Formula  Space group  System  Method  Result
GaAl$_{2}$N$_{3}$  P3m1  at 3 GPa  r2SCAN  lowest optical phonon frequency at Γ (imaginary shown as negative) 149.5 1/cm; κ$_{l}$,avg (300 K) 153.5 W/m-K; κ$_{L}$ perpendicular to c at 300 K 183.8 W/m-K; lattice contribution to the c-axis thermal conductivity at 300 K 92.98 W/m-K; average lattice thermal conductivity of the isotopically pure crystal at 300 K 163.1 W/m-K
Cu$_{2}$AuIn  P4/mmm  -  PET-OMat-S (machine-learned potential)  lowest optical phonon frequency at Γ (imaginary shown as negative) 59.86 1/cm
Y$_{3}$Ag$_{2}$Al  P4/mmm  -  PBEsol  lowest optical phonon frequency at Γ (imaginary shown as negative) 69.72 1/cm
monoclinic InTaO$_{4}$  -  -  PBEsol  lowest optical phonon frequency at Γ (imaginary shown as negative) 105.0 1/cm